Simulation summary

tetragonal TlInSe2 (space group I4/mcm) was studied in revPBE, where its unit cell volume equals 506.6 Å³, its number of atoms in the cell equals 16 and its volume per atom equals 31.66 Å³. Within vdW-DF-cx, B<sub>3</sub>Cd<sub>4</sub>LuO<sub>10</sub> (space group Cm) is found to have a conventional cell volume (36 atoms) of 421.2 Å³. BrCdSbSn (space group Pmmn) was studied in DFT-PBEsol, where its unit-cell volume equals 218.9 Å³, its number of formula units Z equals 2 and its volume per atom equals 27.36 Å³. RuCuAl<sub>2</sub> intermetallic (space group Cmme) was studied in DFT-PBE, where its unit cell volume equals 216.6 Å³, its number of atoms in the cell equals 16 and its volume per atom equals 13.53 Å³. Within DFT-PBE, fcc aluminum is found to have a cell volume (4 atoms) of 65.86 Å³ and a volume per atom of 16.47 Å³. Mn<sub>2</sub>NiPdAl<sub>4</sub> intermetallic (space group Pmmm) was studied in DFT-PBEsol, where its unit-cell volume equals 204.0 Å³, its number of atoms in the cell equals 16 and its volume per atom equals 12.75 Å³. Within DFT (r2SCAN), F<sub>6</sub>Na<sub>2</sub>Sb (space group P4<sub>2</sub>/mnm) is found to have a unit-cell volume of 266.2 Å³ and a number of atoms in the cell of 18. Sc<sub>6</sub>Se<sub>5</sub> (scandium selenide) (space group C2/m) was studied in DFT (r2SCAN), where its volume of the unit cell (Z = 2) equals 467.5 Å³ and its volume per atom equals 21.25 Å³. HfZrNi<sub>2</sub>Au intermetallic (space group Cmmm) was studied in DFT-PBEsol, where its conventional cell volume (Z = 4) equals 313.7 Å³. Within DFT (LDA), NaLiBi<sub>2</sub>O<sub>6</sub> (sodium lithium bismuth oxide) (space group R3) is found to have a volume of the unit cell (hexagonal axes) of 373.2 Å³ and a number of formula units Z of 3. Within DFT (r2SCAN), Li<sub>12</sub>BiSb<sub>3</sub> (lithium bismuth antimonide) (space group Imm2) is found to have a unit-cell volume (32 atoms) of 638.6 Å³. Within DFT (r2SCAN), BeAg2GeS4 (space group I-4) is found to have a cell volume of 315.8 Å³ and a number of atoms in the cell of 16. TaMo<sub>7</sub> intermetallic (space group Cmmm) was studied in DFT (r2SCAN), where its volume of the unit cell equals 254.2 Å³, its number of atoms in the cell equals 16 and its volume per atom equals 15.89 Å³. Within DFT (r2SCAN), 6H-perovskite Ba<sub>3</sub>LiO<sub>9</sub>Os<sub>2</sub> is found to have a cell volume (Z = 2) of 411.9 Å³. Within DFT-PBEsol, CFe<sub>2</sub>LaSi<sub>2</sub>Y (space group Cm) is found to have a unit-cell volume of 223.5 Å³ and a number of atoms in the cell of 14. AgAl<sub>3</sub>S<sub>5</sub> (silver aluminum sulfide) (space group P1) was studied in r2SCANh, where its unit cell volume equals 192.1 Å³ and its number of formula units Z equals 1.